First-principles data

With MACE-MPA-0 (machine-learned potential), we obtain for CsCl-type LuAu a unit cell volume of 44.05 Å³, a number of formula units Z of 1 and a volume per atom of 22.02 Å³.
Calculations on trigonal Al1 Ga5 N6 (space group P3m1) with PET-OMAD-S (machine-learned potential) yield a unit cell volume (Z = 1) of 134.8 Å³.
Calculations on orthorhombic Ba1 Ni1 O5 Tb2 (space group Immm) with r²SCAN+rVV10 yield a volume of the unit cell (Z = 2) of 244.4 Å³.
Calculations on Ge5SSe2Te2 (space group R-3m) with PBEsol yield a unit cell volume (hexagonal axes, 30 atoms) of 678.3 Å³ and a volume per atom of 22.61 Å³.
With PBE, we obtain for monoclinic Hf1 Si4 Ta1 (space group P2/c) a unit-cell volume (Z = 2) of 184.7 Å³ and a volume per atom of 15.40 Å³.
Calculations on trigonal O2 Sc1 Zn1 (space group P3m1) with r²SCAN yield a unit cell volume of 993.6 Å³ and a number of formula units Z of 20.
With vdW-DF-cx, we obtain for tetragonal Al1 Ir2 Si1 Sr2 (space group P4mm) a unit cell volume of 136.5 Å³ and a number of atoms in the cell of 6.
With MACE-MPA-0 (machine-learned potential), we obtain for monoclinic Ga1 In2 N4 Sc1 (space group C2/m) a volume of the conventional unit cell of 189.5 Å³ and a number of formula units Z of 2.
With r²SCAN+rVV10, we obtain for trigonal Mo7 N13 (space group P-3m1) a volume of the conventional unit cell (Z = 2) of 378.4 Å³.
Calculations on tetragonal Nb5 Te2 (space group I4/mmm) with rev-vdW-DF2 yield a volume of the unit cell (14 atoms) of 293.4 Å³.
Calculations on monoclinic Ag2 Co3 Cu2 (space group Cm) with PBEsol yield a unit cell volume (Z = 2) of 175.9 Å³.
Calculations on orthorhombic Co6 Mn1 Ru5 (space group Cmmm) with PBEsol yield a conventional cell volume of 276.6 Å³ and a number of atoms in the cell of 24.
Calculations on trigonal As2 Ga1 In3 N2 (space group P3m1) with r²SCAN yield a conventional cell volume of 161.2 Å³ and a number of formula units Z of 1.
With r²SCAN+D4, we obtain for trigonal N4 Y3 Zr2 (space group P-3m1) a unit-cell volume of 135.9 Å³ and a number of atoms in the cell of 9.
Calculations on orthorhombic C4H24Cl7LuN4 (space group Pba2) with r²SCAN+rVV10 yield a conventional cell volume (80 atoms) of 923.2 Å³.
With PET-OMAD-S (machine-learned potential), we obtain for tetragonal Ag1 F4 P1 (space group P4/mmm) a unit cell volume of 74.14 Å³, a number of atoms in the cell of 6 and a volume per atom of 12.36 Å³.